Cu2HfS2Se (P-1), P substituting for Se, 1 in 4
functional: r²SCAN+SOC
remark: doubtful: it includes the strain energy of another functional's geometry
ΔE_sub: 1.0 eV